Crystal  Space group  Functional  Result
La4RuZn2  C2/m  DFT-r2SCAN  unit cell volume 391.4 Å³; number of atoms in the cell 14
SnGe5S2Te4  Cm  PET-MAD-S 1.6 (machine-learned potential)  unit cell volume (Z = 2) 643.3 Å³; volume per atom 26.80 Å³
WMo11  Immm  DFT-r2SCAN  unit cell volume 375.6 Å³; number of formula units Z 2
Mg2InBi  P4/mmm  DFT-PBEsol  unit cell volume (Z = 1) 98.15 Å³; volume per atom 24.54 Å³